Calculated properties

| compound | space group | system | method | remark | result |
|---|---|---|---|---|---|
| InLiS₂ | Cm | - | an optimally tuned hybrid (PBE-based, with a spin-orbit correction) | - | calculated lowest direct band gap minus fundamental band gap from the optimally tuned hybrid 0.00 eV |
| CuPt-ordered Ga₀.₅Al₀.₅As | - | - | an optimally tuned hybrid (PBE-based, with a spin-orbit correction) | - | calculated lowest direct band gap minus fundamental band gap from the optimally tuned hybrid 0.00 eV |
| Ba₃TeO₄Br₂ | Amm2 | - | an optimally tuned hybrid (PBE-based, with a spin-orbit correction) | - | calculated lowest direct band gap minus fundamental band gap from the optimally tuned hybrid 0.33 eV |
| ZnMgCaAs₂ | P2/m | - | an optimally tuned hybrid (PBE-based, with a spin-orbit correction) | - | calculated lowest direct band gap minus fundamental band gap from the optimally tuned hybrid 0.11 eV |
| Po₃TeO₉ | R-3 | - | an optimally tuned hybrid (PBE-based, with a spin-orbit correction) | - | calculated lowest direct band gap minus fundamental band gap from the optimally tuned hybrid 0.10 eV |
| NbGa₃Ra₃Si₂O₁₄ | P321 | - | an optimally tuned hybrid (PBE-based, with a spin-orbit correction) | - | calculated lowest direct band gap minus fundamental band gap from the optimally tuned hybrid 0.00 eV |
| SrCs₂I₂Cl₂ | I4/mmm | - | an optimally tuned hybrid (PBE-based, with a spin-orbit correction) | - | calculated lowest direct band gap minus fundamental band gap from the optimally tuned hybrid 0.00 eV |
| PdK₂Br₃F | Amm2 | - | an optimally tuned hybrid (PBE-based, with a spin-orbit correction) | - | calculated lowest direct band gap minus fundamental band gap from the optimally tuned hybrid 0.00 eV |
| LuPmO₃ | Cm | permittivity: PBEsol | an optimally tuned hybrid (PBE-based, from PBEsol's permittivity) | 4f levels left out | calculated lowest direct band gap minus fundamental band gap from the optimally tuned hybrid 0.16 eV; tuned SR EXX fraction 25.4 %; spread of the WF selected for tuning 1.24 Å² |
| In₂Ba₃O₅Cl₂ | I4/mmm | - | an optimally tuned hybrid (PBE-based, with a spin-orbit correction) | - | calculated lowest direct band gap minus fundamental band gap from the optimally tuned hybrid 0.90 eV |
| PbI₂ | P-3m1 | - | an optimally tuned hybrid (PBE-based, with a spin-orbit correction) | - | calculated lowest direct band gap minus fundamental band gap from the optimally tuned hybrid 0.00 eV |
| KHfIO6 | P4/nmm | - | an optimally tuned hybrid (PBE-based, with a spin-orbit correction) | - | calculated lowest direct band gap minus fundamental band gap from the optimally tuned hybrid 0.04 eV |
| Rb2S | Pnma | - | an optimally tuned hybrid (PBE-based, with a spin-orbit correction) | - | calculated lowest direct band gap minus fundamental band gap from the optimally tuned hybrid 0.00 eV |
| KSbS₂ | C2/c | - | an optimally tuned hybrid (PBE-based, with a spin-orbit correction) | - | calculated lowest direct band gap minus fundamental band gap from the optimally tuned hybrid 0.00 eV |
| SbF₃ | Aea2 | - | an optimally tuned hybrid (PBE-based, with a spin-orbit correction) | - | calculated lowest direct band gap minus fundamental band gap from the optimally tuned hybrid 0.42 eV |
| AgCs₃I₄ | I-43m | - | an optimally tuned hybrid (PBE-based, with a spin-orbit correction) | - | calculated lowest direct band gap minus fundamental band gap from the optimally tuned hybrid 0.00 eV |
| RbTaF6 | R-3 | - | an optimally tuned hybrid (PBE-based, with a spin-orbit correction) | - | calculated lowest direct band gap minus fundamental band gap from the optimally tuned hybrid 0.03 eV |
| Mg₃TeSe₂ | R3m | - | an optimally tuned hybrid (PBE-based, with a spin-orbit correction) | - | calculated lowest direct band gap minus fundamental band gap from the optimally tuned hybrid 0.00 eV |
| ordered AgI₀.₇₅Br₀.₂₅ | Pm-3m | - | an optimally tuned hybrid (PBE-based, with a spin-orbit correction) | - | calculated lowest direct band gap minus fundamental band gap from the optimally tuned hybrid 1.54 eV |
| GaO₂H | Cm | - | an optimally tuned hybrid (PBE-based, with a spin-orbit correction) | - | calculated lowest direct band gap minus fundamental band gap from the optimally tuned hybrid 0.04 eV |
| α-BiB₃O₆ | - | - | an optimally tuned hybrid (PBE-based, with a spin-orbit correction) | - | calculated lowest direct band gap minus fundamental band gap from the optimally tuned hybrid 0.15 eV |
| MgSi₂B₁₂ | Pnma | - | an optimally tuned hybrid (PBE-based) | - | calculated lowest direct band gap minus fundamental band gap from the optimally tuned hybrid 0.09 eV; tuned SR EXX fraction 24.4 %; spread of the WF selected for tuning 1.99 Å² |
| HgPbRb₂Br₆ | Fm-3m | - | an optimally tuned hybrid (PBE-based, with a spin-orbit correction) | - | calculated lowest direct band gap minus fundamental band gap from the optimally tuned hybrid 1.15 eV |
| Cs4SnSiP4 | C2 | - | an optimally tuned hybrid (PBE-based, with a spin-orbit correction) | - | calculated lowest direct band gap minus fundamental band gap from the optimally tuned hybrid 0.41 eV |
| TiNF | Pmmn | - | an optimally tuned hybrid (PBE-based) | - | calculated lowest direct band gap minus fundamental band gap from the optimally tuned hybrid 0.00 eV; tuned SR EXX fraction 13.4 %; spread of the WF selected for tuning 1.73 Å² |
| SnKCsF₄ | Pnma | - | an optimally tuned hybrid (PBE-based, with a spin-orbit correction) | - | calculated lowest direct band gap minus fundamental band gap from the optimally tuned hybrid 0.00 eV |
| ZnCdNa₂F₆ | R3 | - | an optimally tuned hybrid (PBE-based, with a spin-orbit correction) | - | calculated lowest direct band gap minus fundamental band gap from the optimally tuned hybrid 0.00 eV |